Within r2SCAN meta-GGA, YRu2B2 (Fddd) is found to have a hyperbolic window width ΔE of 0.00 eV, a CIELAB chroma C*ab of 5, a CIE L* of 77, an a* (CIE 1976 L*a*b*) of -1, a b* component in CIE L*a*b* color space of 5 and a minimum plasma energy over polarizations of 1.70 eV.
SrCu4P2 (R-3m) was studied in r2SCAN meta-GGA, where its hyperbolic window width ΔE equals 0.00 eV, its CIELAB chroma C*ab equals 1, its CIE L* equals 73, its a* (CIE 1976 L*a*b*) equals -1, its b* component in CIE L*a*b* color space equals 1 and its minimum plasma energy over polarizations equals 2.60 eV.
Within r2SCAN meta-GGA, CaPdAg (Pnma) is found to have a hyperbolic window width ΔE of 0.00 eV, a CIELAB chroma C*ab of 9, a CIE L* of 77, an a* (CIE 1976 L*a*b*) of 4, a b* component in CIE L*a*b* color space of 8 and a minimum plasma energy over polarizations of 3.27 eV.
Within r2SCAN meta-GGA, ZrFe2Si2 (I4/mmm) is found to have a hyperbolic window width ΔE of 0.00 eV, a CIELAB chroma C*ab of 8, a CIE L* of 79, an a* (CIE 1976 L*a*b*) of 2, a b* component in CIE L*a*b* color space of 8 and a minimum plasma energy over polarizations of 2.87 eV.